Calculated properties

Q: What does r2SCAN+rVV10 give for Bi2 O4 Zn1 (space group C2/m)?
A: The unit-cell volume is 205.9 Å³ and the number of atoms in the cell is 14.

Task: estimate the DFT-PBE result for B2 Fe2 O5 (space group P-1).
Answer: unit-cell volume (Z = 2) 178.6 Å³ and volume per atom 9.920 Å³

Task: estimate the MACE-MPA-0 (machine-learned potential) result for Cd2 Hg1 Pb1 Se4 (space group I-42m).
Answer: unit-cell volume (Z = 2) 530.8 Å³

Task: estimate the r2SCAN+rVV10 result for Ac3 Pu1 Rb3 S8 (space group R-3m).
Answer: unit-cell volume (hexagonal axes, 45 atoms) 1508 Å³

Task: estimate the r2SCAN+D3(BJ) result for Hg2 O1 Te1 (space group I-42d).
Answer: unit-cell volume 393.1 Å³ and number of formula units Z 4

Task: estimate the DFT-r2SCAN result for Sc2 Te3 (space group P2<sub>1</sub>/m).
Answer: unit-cell volume 306.7 Å³ and number of formula units Z 2

Q: What does DFT-PBEsol give for Pb1 Pd4 Sc4 Sn1 (space group P4/mnc)?
A: The unit-cell volume (20 atoms) is 375.2 Å³ and the volume per atom is 18.76 Å³.

Task: estimate the DFT-r2SCAN result for Cu2 O3 Pb1 (space group Cmmm).
Answer: unit-cell volume (12 atoms) 164.1 Å³

Task: estimate the TPSS result for Pt2In3 (space group P-3m1).
Answer: unit-cell volume (Z = 1) 101.4 Å³ and volume per atom 20.28 Å³

Task: estimate the DFT-PBEsol result for Y4AsSb3 (space group Cmmm).
Answer: unit-cell volume 438.1 Å³, number of formula units Z 2 and volume per atom 27.38 Å³

Q: What does DFT-r2SCAN give for F48 In7 Li1 Nb8 (space group R-3)?
A: The unit-cell volume (hexagonal axes) is 3602 Å³, the number of atoms in the cell is 192 and the volume per atom is 18.76 Å³.

Task: estimate the SCAN result for 4H-SiC (space group P63mc).
Answer: unit-cell volume 82.36 Å³ and number of formula units Z 4

Task: estimate the r2SCAN+rVV10 result for Au5 Pr2 Zn5 (space group Cmmm).
Answer: unit-cell volume (24 atoms) 451.7 Å³ and volume per atom 18.82 Å³

Task: estimate the MACE-MPA-0 (machine-learned potential) result for CaH2 (space group P42/mnm).
Answer: unit-cell volume 92.74 Å³, number of atoms in the cell 6 and volume per atom 15.46 Å³

Task: estimate the r2SCAN+rVV10 result for Cs2P4S11 (space group C2).
Answer: unit-cell volume 897.9 Å³, number of formula units Z 2 and volume per atom 26.41 Å³

Task: estimate the DFT-r2SCAN result for Cu8 Si1 Zn2 (space group C2/m).
Answer: unit-cell volume (22 atoms) 260.7 Å³ and volume per atom 11.85 Å³

Task: estimate the PET-OMat-S (machine-learned potential) result for CsCl-type CoSi.
Answer: unit-cell volume 21.60 Å³ and number of formula units Z 1

Q: What does DFT-PBEsol give for O2 Sn1 (space group Cc)?
A: The unit-cell volume (Z = 8) is 530.6 Å³.

Task: estimate the MACE-MPA-0 (machine-learned potential) result for Hf1 La2 N2 Te2 (space group P-6m2).
Answer: unit-cell volume 162.8 Å³, number of formula units Z 1 and volume per atom 23.26 Å³

Task: estimate the DFT-PBEsol result for Fe1 Ga12 Ru3 (space group Amm2).
Answer: unit-cell volume 539.6 Å³ and number of formula units Z 2

Task: estimate the DFT-HSE06 result for Nb3 Pd2 (space group I4/mmm).
Answer: unit-cell volume 163.7 Å³ and number of atoms in the cell 10

Task: estimate the DFT-r2SCAN result for Hf3VMn8 (space group Cm).
Answer: unit-cell volume (Z = 2) 369.6 Å³ and volume per atom 15.40 Å³

Task: estimate the DFT-PBEsol result for Pd1 Ti1 Zn2 (space group Pmmn).
Answer: unit-cell volume (8 atoms) 113.5 Å³

Task: estimate the MACE-MPA-0 (machine-learned potential) result for Hf2 Pt3 Ru3 (space group Pmmm).
Answer: unit-cell volume (8 atoms) 126.8 Å³